Calculated properties

Calculations on PdNa2I2Br4 in #139 with r2SCAN yield a unit cell volume of 586.2 Å³, a number of formula units Z of 2 and a volume per atom of 32.57 Å³.
Calculations on Y5NiSe4 in I4/m with HISS yield a unit cell volume (Z = 2) of 472.5 Å³.